Ga0.875Al0.125P/AlP heterojunction grown on GaP(001)
functional: HSE06 with spin–orbit coupling
barrier height for electrons going from Ga0.875Al0.125P to AlP: -0.546 eV
barrier height for holes going from Ga0.875Al0.125P to AlP: 0.520 eV
calculated band gap E_g of Ga0.875Al0.125P: 2.230 eV
calculated band gap E_g of AlP: 2.204 eV

Ga3AlO6 [P-1], Mg on Al's site
functional: r²SCAN with HSE06 band edges
remark: further charges may be stable
charge-state transition level (-/0) referenced to the VBM: 1.29 eV
charge-state transition level (-/0) under the CBM: 3.35 eV

orthorhombic SrAl2Se2S2 [Cccm, orthorhombic]
functional: r²SCAN+rVV10
3p orbital population per Al atom (occupied states): 1.6
4p orbital population per Se atom (occupied states): 4.8
mean energy of the filled selenium 4p states measured from the valence band edge: -1.68 eV
3p orbital population per S atom (occupied states): 4.9
mean energy of the filled sulfur 3p states measured from the valence band edge: -2.03 eV

monoclinic Cs2PaI2Br4 [C2/m, monoclinic]
functional: HSE06
calculated E_g^dir: 3.24 eV